Simulation summary

## tetragonal AcZn2VN4 in I-42m
r2SCAN results
field gradient Vzz (Zn): 9.38 ×10²¹ V/m²
field gradient's asymmetry (Zn): 0.00
quadrupole coupling size (Zn): 27.7 MHz
highest NQR line (Zn): 8.30 MHz
field gradient Vzz (Ac): 9.70 ×10²¹ V/m²
field gradient's asymmetry (Ac): 0.00

## FeAl5 in P-62m, spins ferromagnetic
LDA results
density of states within about 0.4 eV of the Fermi level: 0.495 states/eV per atom
largest spin moment on one atom: 0.000 μB

## monoclinic AgSO3 in P21/m
r2SCAN results
volume: 12.5 Å³ per atom

## monoclinic ZrO2 in P21/c, nearest-neighbor F_O–La_Zr pair
HSE06 results
remark: the host may rearrange around F_O–La_Zr(+2); the host may rearrange around La_Zr(+1)
binding energy (positive if they attract) (F_O(+1) + La_Zr(+1) → F_O–La_Zr(+2)): 0.20 eV

## W2AlGaS8 in Cm, +4.5% shear strain between [010] and [100]
r2SCAN results
energy relative to the unstrained cell: 4.575 meV/atom
shear stress: 1.676 GPa

## trigonal FrKAgAuTe2 in P-3m1, 2/2 superlattice
PET-MAD-S 1.6 (machine-learned potential) results
volume: 35.1 Å³ per atom

## orthorhombic ErOsB2 in Pnma
r2SCAN results
reflectance (450 nm): 46 %
reflectance (550 nm): 47 %
reflectance (633 nm): 49 %
reflectance (650 nm): 49 %

## orthorhombic In3GaAl2P6 in Pmm2
PBEsol results
calculated smallest direct gap: 1.395 eV

## tetragonal YBiCu2O2S2 in P4mm
r2SCAN results
electron Frohlich coupling: 0.997
electron polaron binding: 37 meV
electron polaron mass: 0.35 m_e
mean longitudinal polar phonon: 36 meV

## rhombohedral BiCuO3 in R3c
r2SCAN results
formation energy: -0.92 eV per atom

## orthorhombic ScMgZn6 in Amm2
r2SCAN results
electrons per atom (filled shells, Sc 3d): 2.5
band centre from the Fermi level (filled shells, Sc 3d): -1.70 eV
electrons per atom (filled shells, Zn 3d): 10
band centre from the Fermi level (filled shells, Zn 3d): -7.65 eV

## HfOs in Pm-3m, holes
r2SCAN with spin–orbit coupling results
remark: The undoped crystal's own electrons and holes change the coefficient by 10 μV/K or more up to 10²¹ per cm³ at 300 K, up to 10²¹ at 600 K and up to 10²¹ at 900 K, and the second set's often at heavier doping and lower temperature too. Those values hang on the overlap, and on giving electrons and holes the same relaxation time. HSE06 gives these bands no gap
highest power factor over relaxation time (300 K): 1.1 ×10¹⁰ W/(m K² s)
highest power factor over relaxation time (600 K): 3.7 ×10¹⁰ W/(m K² s)
highest power factor over relaxation time (900 K): 8.2 ×10¹⁰ W/(m K² s)

## RhPd2Sn4 in C2/m
r2SCAN results
volume: 20.6 Å³ per atom

## monoclinic AgTeSe3 in C2/m, p-type conduction
HSE06 with spin–orbit coupling results
Seebeck coefficient at 300 K (doping 1e+18 per cm³): 212 μV/K
Seebeck coefficient at 300 K (doping 1e+19 per cm³): 292 μV/K
Seebeck coefficient at 300 K (doping 1e+20 per cm³): 142 μV/K
Seebeck coefficient at 300 K (doping 1e+21 per cm³): 20 μV/K

## PbBr2(001) (Pnma) grown on BaTiO3(100) (P4mm), lattice match 2
r2SCAN+rVV10 results
work of separation: 0.639 J/m²
shortest distance across: 2.47 Å
interface dipole: 0.212 eV

## monoclinic K3Ag2FeF9 in C2/m
r2SCAN+U results
nearest neighbours (Fe–F): 1.93 Å
nearest neighbours (Ag–F): 2.15 Å
nearest neighbours (K–F): 2.71 Å

## PbSe in Cmcm, (010) surface
r2SCAN+rVV10 results
surface ionization energy: 4.56 eV

## Au(111) (Fm-3m) grown on La2O3(0001) (P-3m1)
r2SCAN+rVV10 results
shortest distance across: 2.40 Å
interface dipole: 1.17 eV

## tetragonal V6Au2CN in P4/mmm
r2SCAN results
remark: metallic, and in good metals electrons carry most of the heat
bulk over shear modulus: 1.47
longitudinal sound speed: 6.25 km/s
transverse sound speed: 3.74 km/s
mean sound speed: 4.14 km/s
Debye temperature: 526 K
minimum lattice thermal conductivity: 1.4 W/(m K)

## orthorhombic SeS (001) surface in Fddd, outermost layer Se, subsurface 2 S
r2SCAN+rVV10 results
surface energy: 0.08 J/m²

## rock-salt WC (100) surface
r2SCAN results
work function: 4.45 eV
experiment: WC (P-6m2): work function = 3.6 eV (Richardson constant 2.7 A/cm2K2)

## monoclinic Ba2EuAlO5 in P21
r2SCAN results
other spins edge below the valence band top: 1.26 eV
other spins edge above the conduction band bottom: 3.05 eV

## monoclinic HfTiVSi6 in Cm
LDA results
density of states within about 0.2 eV of the Fermi level: 0.496 states/eV per atom

## Ti2VSe6 in C2/m
r2SCAN+rVV10 results
nearest neighbours (Ti–Se): 2.52 Å
nearest neighbours (V–Se): 2.52 Å

## tetragonal CoMnSe2 in P-4m2, T = 300 K
r2SCAN+rVV10 results
lattice thermal conductivity (a): 5.3 W/(m K)
lattice thermal conductivity (b): 5.3 W/(m K)
lattice thermal conductivity (c): 1.2 W/(m K)

## tetragonal YNbGa in P4/nmm
PBEsol+DMFT results
largest lasting moment of a d shell in the paramagnet: 0.094 μB
largest instantaneous moment of a d shell: 1.751 μB
mass enhancement of the quasiparticles: 1.062

## rhombohedral Ba2CaGa2 in R-3m
r2SCAN results
states at the Fermi level: 0.46 per eV per atom

## orthorhombic LaNiCu2Zn in Imm2
r2SCAN results
unscreened plasma energy of free electrons: 5.00 eV
least unscreened plasma energy over polarisations: 3.96 eV
lowest plasmon: 11.78 eV
plasmonic quality −ε1/ε2 at 633 nm: 0.38
sunlight absorbed by an opaque piece: 33 %
daylight through a 10 nm film: 25 %

## LaCoSi in P4/nmm
r2SCAN+rVV10 results
highest mode slope: 3.4 cm-1/GPa
highest mode Gruneisen parameter: 0.48
least Gruneisen parameter of modes from 50 cm-1: 0.18
bulk modulus: 50 GPa

## cubic La3GaO in Pm-3m
r2SCAN results
phonon-limited resistivity at 300 K along the best direction in r2SCAN, with any correction for spin-orbit coupling: 29.35 μΩ cm

## monoclinic Ba8In2Ge in C2/m
r2SCAN results
states at the Fermi level: 0.36 per eV per atom

## Ag2MgInF7 weberite (013) surface, outermost layer 3 F, subsurface Ag3In, from the bulk band edges
r2SCAN results
surface ionization energy: 6.37 eV